r2SCAN meta-GGA gives Nb3W2Mo3 (Immm, no. 71) an orbital-resolved DOS at EF for Nb 4d (eV⁻¹ per Nb atom) of 0.43, an orbital-resolved DOS at EF for W 5d (eV⁻¹ per W atom) of 0.35 and an orbital-resolved DOS at EF for Mo 4d (eV⁻¹ per Mo atom) of 0.37.

HSE06 hybrid DFT gives CaPdTe (P-6m2) a calculated band-gap energy of 0.0 eV.

r2SCAN+rVV10 predicts that La5SbTe5 (C2/m, no. 12) has a ΔHf of -1.8 eV per atom.

r2SCAN+U predicts that Cs2MgVF6 (Fm-3m, no. 225) has an electron DOS effective mass of 3.3 m_0, an effective density of states for electrons at T = 300 K of 1.5e+20 cm⁻³, a gap to the next-higher conduction band in the same spin channel of 0.27 eV, an energy offset to the CBM of the other spin channel of 0.78 eV, a mh* of 21 m_0 and a hole density-of-states effective mass of 27 m_0.

r2SCAN+U predicts that Ba10CuZn4W5O30 (P-1) has a net spin moment of 0.0 μB/atom.

r2SCAN meta-GGA predicts that the (100) face of Tl2AlF5 (Cmcm, no. 63) (terminated by a half-occupied layer of Tl over F, from the bulk band edges) has a surface ionization potential of 6.3 eV.

r2SCAN+rVV10 gives Ba4RhCuZn2 (P-6m2, no. 187) a mean ε2 over 800–2500 nm (interband only, no Drude term) of 29.

r2SCAN meta-GGA gives Sc2PtGa8 (P4/mmm) a N(EF) of 0.32 per eV per atom.